Simulation summary

orthorhombic CrCo [Pmma, no. 51]
functional: MEAM (force field)
unit-cell volume (Z = 2): 45.38 Å³

tetragonal NiGa2 [P4/mmm, no. 123]
functional: optB88-vdW
unit cell volume: 46.98 Å³
number of atoms in the cell: 3

CuGe2ZrO5 [P3m1]
functional: LDA
volume of the unit cell (9 atoms): 123.2 Å³

tetragonal LaGa6 [P4/mmm, no. 123]
functional: optPBE-vdW
unit cell volume (Z = 1): 148.8 Å³

orthorhombic RbVO3 [Pbcm, no. 57]
functional: r²SCAN
conventional cell volume: 344.0 Å³
number of atoms in the cell: 20

Fr3K2AgP2 [R-3m]
functional: PET-MAD-S 1.6 (machine-learned potential)
unit cell volume (hexagonal axes, 24 atoms): 865.9 Å³

triclinic MgFeV(P2O7)2 [P1, no. 1]
functional: r2SCAN+U
unit cell volume (21 atoms): 260.6 Å³
volume per atom: 12.41 Å³

tetragonal Sc4InN5 [I4/mmm, no. 139]
functional: r²SCAN
unit-cell volume: 234.6 Å³
number of formula units Z: 2

monoclinic SrLa2P2Cl2 [Cc, no. 9]
functional: PBEsol
unit cell volume: 716.3 Å³
number of atoms in the cell: 28

Rb2TlRhCl6 [Fm-3m]
functional: r2SCAN+rVV10
unit-cell volume: 1146 Å³
number of atoms in the cell: 40

monoclinic Ba2ThCu2Se5 [C2/m, no. 12]
functional: r²SCAN
conventional cell volume: 537.4 Å³
number of atoms in the cell: 20

Cd3HgTe2Se2 [Pm]
functional: PBEsol
cell volume: 251.1 Å³
number of atoms in the cell: 8

RaCa2Sb2 [P-3m1]
functional: PET-MAD-S 1.6 (machine-learned potential)
conventional cell volume (Z = 1): 204.0 Å³

hexagonal Ca3AgHf3F20 [P6_3/m, no. 176]
functional: r²SCAN
unit cell volume: 818.6 Å³
number of formula units Z: 2
volume per atom: 15.16 Å³

Sr2HfZrO6 [I4/m]
functional: SevenNet-0 (machine-learned potential)
cell volume V: 283.0 Å³
number of atoms in the cell: 20

MgCd3F8 [Immm]
functional: r²SCAN
cell volume: 338.2 Å³
number of formula units Z: 2

monoclinic K5RbAu2Br4 [C2, no. 5]
functional: r²SCAN
unit cell volume: 896.7 Å³
number of formula units Z: 2

monoclinic Co2PtNi8 [C2/m, no. 12]
functional: r²SCAN
unit cell volume: 243.2 Å³
number of atoms in the cell: 22
volume per atom: 11.05 Å³

trigonal Mg2CdO3 [P-3m1, no. 164]
functional: PBE
cell volume V (6 atoms): 65.56 Å³

orthorhombic Ta6TeS3 [Amm2, no. 38]
functional: r2SCAN+D3(BJ)
unit cell volume (20 atoms): 377.4 Å³

CuAl2-type Ta2Ni
functional: r²SCAN
unit cell volume: 185.0 Å³
number of formula units Z: 4
volume per atom: 15.42 Å³

monoclinic Mg2ZnPb2 [P2/c, no. 13]
functional: r²SCAN
unit cell volume (10 atoms): 256.4 Å³
volume per atom: 25.64 Å³

monoclinic Al4PSb3 [Cm, no. 8]
functional: r²SCAN
unit cell volume (16 atoms): 434.3 Å³

cubic PdAl2 [Fm-3m, no. 225]
functional: r²SCAN
unit cell volume: 205.3 Å³
number of formula units Z: 4

CaRuIrSi2 [I-4m2]
functional: PBEsol
conventional cell volume (10 atoms): 165.2 Å³

Mg4GeSiO8 [I-4]
functional: PBE
unit cell volume: 338.7 Å³
number of formula units Z: 2

orthorhombic Mn3PdNi4 [Pmm2, no. 25]
functional: r²SCAN
remark: not the ground state; doubtful
cell volume V: 101.5 Å³
number of formula units Z: 1
volume per atom: 12.68 Å³

monoclinic CsRbSiTe3 [P2/m, no. 10]
functional: r2SCAN+rVV10
unit-cell volume (24 atoms): 1006 Å³
volume per atom: 41.92 Å³

ZrMo2O8 [C2/m]
functional: vdW-DF3-opt2
unit cell volume: 325.6 Å³
number of atoms in the cell: 22
volume per atom: 14.80 Å³

tetragonal Ta21Se5S4 [P4, no. 75]
functional: r2SCAN+rVV10
volume of the unit cell: 534.9 Å³
number of atoms in the cell: 30
volume per atom: 17.83 Å³

Nb2C [Pnma]
functional: LDA
volume of the unit cell: 162.5 Å³
number of formula units Z: 4
volume per atom: 13.54 Å³

tetragonal TiMn2Rh [P4/nmm, no. 129]
functional: r²SCAN
unit-cell volume: 117.3 Å³
number of atoms in the cell: 8